Simulation summary

With r2SCAN, we obtain for Hf5Ru6Zn (Immm) a reflectance (450 nm) of 46 %, a reflectance (550 nm) of 48 %, a reflectance (633 nm) of 49 % and a reflectance (650 nm) of 49 %.
Calculations on Zn2CoWO6 (R3) with r2SCAN+U yield a mean spins with what they induce (Co) of 3 μB.
With HSE06, we obtain for CsSrSb (P4/nmm) a hole mass (harmonic mean over directions) of 1.035 m_e, a shear modulus (Hill average) of 7.55 GPa, a Young's modulus (Hill average) of 19.53 GPa, an elastic constant C11 of 31.56 GPa, an elastic constant C12 of 4.30 GPa and an elastic constant C13 of 11.27 GPa.
With PET-OMat-S (machine-learned potential), we obtain for CdAgGaSe2S (P1) a lowest optical phonon at the zone centre (negative if imaginary) of 32.66 cm⁻¹.
Calculations on Pca21 ZrO2(210) on P21 HfZrO4(102) [ferroelectric hafnia (210)], fit 3 with r2SCAN+rVV10 with HSE06 band edges yield a valence offset (film less substrate) of 0.0471 eV and a conduction offset (film less substrate) of -0.172 eV.
Calculations on BaSrCa2Sb2O (I4mm) with HSE06 yield a lattice constant a of 4.837 Å, a lattice constant c of 17.48 Å, a density of 4.585 g/cm³, a mean distance to the nearest neighbour of 2.808 Å, a shortest distance from Ca to its first shell of neighbours of 2.423 Å and a longest distance from Ca to its first shell of neighbours of 2.423 Å.
Calculations on La5Ir3Al2 (I2_13) with r2SCAN yield an elastic constant (C11) of 115 GPa, an elastic constant (C12) of 53.8 GPa and an elastic constant (C44) of 18.1 GPa.
Calculations on CdSnBi2 (Fm-3m) with PET-MAD-S 1.6 (machine-learned potential) yield a lowest optical phonon at the zone centre (negative if imaginary) of 50.70 cm⁻¹.
Calculations on Rb2ZrS4 (Pbca) with r2SCAN+rVV10 yield a mean Bader charge (Rb) of 0.82 e, a mean Bader charge (Zr) of 2.16 e and a mean Bader charge (S) of -0.95 e.
Calculations on Ti2InO (P6_3/mmc) with HSE06 yield a volume of 14.1 Å³/atom.
Calculations on Pd3AuBi6Sb2 (R-3) with r2SCAN+rVV10 yield a width of hyperbolic range of 0.00 eV and a mean interband ε2 from 800 to 2500 nm of 56.
With r2SCAN, we obtain for Sr2SnWO6 (Cmc2_1) a formation energy of -2.54 eV/atom.
Calculations on GeN3Br (P21/m) with PBEsol yield a mean distance from Ge to its 5 nearest neighbours of 2.606 Å.
With r2SCAN+rVV10, we obtain for Y3InO (P-1) a cohesive energy of 5.25 eV/atom and a density of 5.16 g/cm³.
Calculations on substitutional Li on the Zn site in ordered ZnTe0.2Se0.8 (I-4m2) (site 4e at 0 0 0.4) with r2SCAN with HSE06 band edges yield a transition level above valence band (0/-1) of 0.09 eV and a transition level below conduction band (0/-1) of 1.98 eV.
With r2SCAN, we obtain for Sc3PdN (Cmcm) a theoretical band gap of 0.00 eV.
With r2SCAN, we obtain for Rh3Ga (I4/mmm) a density of 11.43 g/cm³, an energy above competing phases of 14 meV/atom, a cohesive energy of 5.14 eV/atom and a states at Fermi level of 0.58 per eV per atom.
With r2SCAN, we obtain for Ta2PdPt6 (C2/m) a colour CIELAB (L*) of 80, a colour CIELAB (a*) of 1, a colour CIELAB (b*) of 2 and a colour CIELAB (C*) of 3.
Calculations on ordered CaTe0.5Se0.25S0.25 (P2/m) (at 600 K) with r2SCAN+rVV10 yield a lattice thermal conductivity within one 100 nm grain (a) of 1.8 W/(m K), a lattice thermal conductivity within one 100 nm grain (b) of 1.9 W/(m K) and a lattice thermal conductivity within one 100 nm grain (c) of 1.8 W/(m K).
With r2SCAN+rVV10, we obtain for C30H32N6NiO4P2S4 (P-1) an electrons per atom (filled shells, S 3p) of 4.6 and a band centre from the valence band top (filled shells, S 3p) of -2.26 eV.
Calculations on AsS5Cl (P1) with r2SCAN+rVV10 yield a mean electron effective mass of 1.50 m_e.
Calculations on gallium orthotantalate (I4_1md) with PBEsol yield a formation energy of -2.46 eV/atom.
Calculations on Hg4ZnSe2Te3 (Imm2) (+4.5% shear strain between [001] and [010]) with PET-OMAD-S (machine-learned potential) yield a lowest optical phonon at the zone centre (negative if imaginary) of 13.82 cm⁻¹.
Calculations on Ba2AgZn2 (C2/m) with r2SCAN yield a formation energy of -0.21 eV/atom.